Mg6VMn3Fe5H30 [P1] by DFT-r2SCAN → enthalpy of formation -0.22 eV atom⁻¹